Computed values

crystal & space group & theory & Debye temperature derived from elastic moduli [K] \\
\hline
InAlN2 & Pmn21 & DFT (PBE) & 543.1 \\
TiCuAl & I4mm & DFT (r2SCAN) & 493.9 \\